DFT results

According to vdW-DF3-opt2, orthorhombic YTiVIr2 (space group F222, no. 22) has a unit cell volume of 367.8 Å³ and a number of atoms in the cell of 20.